| compound | symmetry | method | result |
|---|---|---|---|
| CdGeMn2O5 | P4/nmm, #129 | PBE+U | unit cell volume (18 atoms) 237.2 Å³ |
| AlB5N6 | P-62m, #189 | rVV10 | unit cell volume 118.1 Å³; number of formula units Z 1 |
| CeIrGa3 | Fmm2 | PBEsol | volume of the unit cell 371.2 Å³; number of formula units Z 4 |
| Cl2LiNa | P4/mmm, #123 | r²SCAN | unit cell volume 78.55 Å³; number of formula units Z 1 |
| B6O12Te | R-3, #148 | r²SCAN | conventional cell volume (hexagonal axes) 578.6 Å³; number of formula units Z 3 |
| Cd2P3Pb2Sb | C2, #5 | PET-MAD-S 1.6 (machine-learned potential) | volume of the unit cell 465.3 Å³; number of formula units Z 2; volume per atom 29.08 Å³ |
| ordered GaP0.5As0.5 | Pmn21, #31 | PBE+D3(BJ) | volume of the conventional unit cell (8 atoms) 174.8 Å³ |
| Y2Rh12Sb7 | P-3 | r²SCAN | unit cell volume (21 atoms) 382.0 Å³ |
| BiS5Sb2 | R-3m, #166 | r2SCAN+rVV10 | conventional cell volume (hexagonal axes) 640.1 Å³; number of atoms in the cell 24 |
| Al2CoCu4 | I4mm, #107 | r²SCAN | volume of the unit cell 176.1 Å³; number of formula units Z 2; volume per atom 12.58 Å³ |
| CuCr2Se2SCl | P41 | r²SCAN | volume of the unit cell (28 atoms) 541.5 Å³; volume per atom 19.34 Å³ |
| Al2GaKP4Sn | P63mc, #186 | r2SCAN+rVV10 | cell volume 413.1 Å³; number of atoms in the cell 18 |